DFT results

Ni3Se2(10-11) (R32) on Gd2O3(110) (Ia-3) | r2SCAN+rVV10 | closest atomic contact across the interface: 1.86 Å | interface dipole: 1.42 eV
LaNbO4(110) (C2/c) on SiO2(01-11) (P3_221) | r2SCAN+rVV10 | closest atomic contact across the interface: 1.58 Å
SiO2(100) (P4_12_12) on AlInP2(100) (P-4m2) [zincblende (110)] | r2SCAN+rVV10 | closest atomic contact across the interface: 1.67 Å
Cmcm TiSi2(010) on I41/amd Mo2N(101) | r2SCAN+rVV10 | closest atomic contact across the interface: 2.40 Å | work function difference (TiSi2 minus Mo2N): 0.621 eV